Hf2ZrTi3Nb3Pd3 [No. 35]
functional: DFT-r2SCAN
volume of the conventional unit cell (24 atoms): 425.4 Å³

ZrIn2Al [I-4m2]
functional: SevenNet-0 (machine-learned potential)
unit cell volume (Z = 2): 166.9 Å³
volume per atom: 20.86 Å³